At the DFT (r2SCAN) level, Ba4Lu6O13 (Iba2) shows an O 2p PDOS per atom integrated over occupied states of 5.1 and a centre of gravity of the occupied O 2p states with respect to the top of the valence band of -2.58 eV.

According to DFT (r2SCAN), the (100) face of HfNiCuIn (F-43m) (terminated by half a plane of NiCu, with HfIn beneath) has an outward displacement of the outermost Ni atoms relative to the slab centre of -0.29 Å and an outward displacement of the outermost Cu atoms relative to the slab centre of -0.13 Å.

According to DFT (r2SCAN), Cu2BeSnSe4 (I-4) has an elastic constant C11 of 95.1 GPa, an elastic constant C12 of 54.5 GPa, an elastic constant C13 of 54.8 GPa, an elastic constant C33 of 94.6 GPa, an elastic constant C44 of 41.7 GPa and an elastic constant C66 of 42.3 GPa.

At the r²SCAN with HSE06 band edges level, a S-site vacancy in Cu3PSe3S (Cm) (growth conditions giving the lowest defect formation energy) (remark: further charges may be stable) shows a defect formation energy ΔHD,q (q = 0, EF = EV) of 1.22 eV.

At the DFT (PBEsol) level, Zr substituting for In in thortveitite-type In2Ge2O7 (C2/m) (1 in 6) shows a ΔE_sub of -4.35 eV.

At the r²SCAN+rVV10 level, single-layer WS2 on a CoSi2 (111) electrode shows an unrelaxed interfacial cleavage energy of 0.361 J m⁻², a sheet-to-surface distance of 3.186 Å, a work function Φ of the contact of 5.230 eV and a ΔE_vac on adding the sheet of -0.106 eV.

According to r²SCAN+rVV10, CdBiSb (P1) (remark: metallic, and in good metals electrons carry most of the heat) has a bulk/shear modulus ratio of 3.65, a compressional wave velocity of 2.97 km s⁻¹, a shear-wave speed cs of 1.33 km s⁻¹, a vm of 1.50 km s⁻¹, a Debye temperature of 147 K and an amorphous limit of the lattice thermal conductivity of 0.34 W/(m K).

According to hybrid DFT (HSE06), substitutional Ga on the In site adjacent to substitutional Ga on the In site in bixbyite In2O3 has a binding energy (Ga(In)^× + Ga(In)^• ⇌ (Ga(In)-Ga(In))^•, positive = bound) of 0.20 eV and a binding energy (Ga(In)^× + Ga(In)^× ⇌ (Ga(In)-Ga(In))^×, positive = bound) of -0.13 eV.

At the PBE0 level, C9H7As3 (P-1) shows a theoretical electronic band gap of 1.84 eV.

According to DFT (r2SCAN), RuSn2 (I4/mcm) (for T = 300 K) has a median mean free path (MFP) of heat-conducting phonons of 15 nm, a median group velocity of heat-carrying phonons of 2.3 km s⁻¹ and a median relaxation time τ of the heat carriers of 6.1 ps.

According to hybrid DFT (HSE06), Li2SrCaCl6 (R3) has a theoretical Eg^dir of 6.99 eV and a bandgap calculated with spin–orbit coupling (SOC) of 6.97 eV.

At the DFT (r2SCAN) level, Cu3TiS4 (P-43m) shows an electric field gradient Vzz at Cu of -0.78 ×10²¹ V/m², an asymmetry parameter of the electric field gradient at Cu of 0.00, a size of the Cu NMR quadrupolar coupling CQ of 4.13 MHz, a highest zero-field quadrupole resonance frequency of the Cu nuclei of 2.07 MHz, an electric field gradient Vzz at Ti of 0.00 ×10²¹ V/m² and an electric field gradient Vzz at S of -3.30 ×10²¹ V/m².

At the Boltzmann equation in r²SCAN+rVV10 level, In2TeSe4 (I4/m) shows a Wigner coherence term as a fraction of the total lattice thermal conductivity at 300 K (r2SCAN, Boltzmann transport) of 2.00 %, a r2SCAN Boltzmann-transport lattice thermal conductivity anisotropy (highest/lowest direction) at 300 K of 1.31, a 300 K lattice thermal conductivity (LTC) in the lowest-κ direction from r2SCAN Boltzmann transport calculations of 2.94 W/(m K), an average phonon broadening relative to mode frequency at 300 K from the BTE with the r2SCAN functional of 1.90 % and an average κL at 300 K (BTE, r2SCAN) of 3.24 W/(m K).

At the DFT (r2SCAN) level, MgZn4Ga2 (P-1) shows a free-carrier plasma frequency of 6.92 eV, a root-mean-square Fermi velocity of 11.2 ×10⁵ m/s, a product of resistivity and mean free path of 12.1 ×10⁻¹⁶ Ω m², a minimum plasma energy ħω_p of 5.50 eV, a largest principal plasma frequency of 8.24 eV and a ρλ product along the best axis of 9.22 ×10⁻¹⁶ Ω m².

According to r²SCAN+rVV10 with HSE06 band edges, Bi vacancy in BiSe2 (C2/m) (in the growth that favours it most) (remark: further charges may be stable) has a defect formation energy ΔHD,q (q = +3, EF = EV) of 1.51 eV, a defect formation energy ΔHD,q (q = +1, EF = EV) of 0.51 eV, a defect formation energy ΔHD,q (q = -1, EF = EV) of 2.38 eV and a defect formation energy ΔHD,q (q = -3, EF = EV) of 3.13 eV.

According to DFT (r2SCAN), YScMgAg (P4mm) has a real relative permittivity (n² − k²) at 633 nm of -3.7 and an ε″(633 nm) of 14.

According to DFT (r2SCAN), ZrSi2-type HfSi2 (for T = 300 K) has a median mean free path (MFP) of heat-conducting phonons of 73 nm, a median group velocity of heat-carrying phonons of 3.1 km s⁻¹ and a median relaxation time τ of the heat carriers of 23 ps.

At the MS0 level, Sc3CoAg2 (P4/mmm) (+0.75% biaxial strain in the (001) plane) shows a magnetic moment of 0.10 μB/atom.

At the r²SCAN+rVV10 level, a cubic ScS (100)/cubic CdS (100) junction (remark: this method failed a lab check: work of separation) shows a work of interfacial separation of 0.805 J m⁻².

According to DFT (r2SCAN), SrRhC2 (Amm2) has an average QTAIM atomic volume of Sr of 17.5 Å³, an average QTAIM atomic volume of Rh of 20.2 Å³ and an average QTAIM atomic volume of C of 12.2 Å³.

At the DFT-LDA level, MgScCuZn (P-43m) shows a density of states within about 0.4 eV of the Fermi energy of 0.588 states/eV per atom.

According to DFT (r2SCAN), Ca3Pt7Au2 (R-3m) has a shear modulus G of 53.4 GPa, a modulus of elasticity of 143 GPa, a Poisson's ratio (μ) of 0.34, a calculated density of 13.8 g/cm3, a bulk modulus (K) of 151 GPa and a universal anisotropic index of 0.53.

According to r²SCAN+rVV10, a cubic GaP (110)/cubic ZnS (110) junction has a work of interfacial separation of 1.67 J m⁻², a shortest distance across the interface of 2.32 Å and an interface dipole potential of 0.0397 eV.

According to r²SCAN with HSE06 band edges, an Al-site vacancy in Ag2Al2Se3S (C2) has a zero-phonon transition energy for electron capture by the q = -1 defect of 1.28 eV, a relaxation energy for electron capture in charge state -1 of 1.77 eV, a mean phonon energy ħω for electron capture at q = -1 of 21 meV, a lower-bound estimate of the Huang–Rhys parameter S for electron trapping in charge state -1 of 85.2 and a classical electron capture barrier for charge state -1 of 0.03 eV.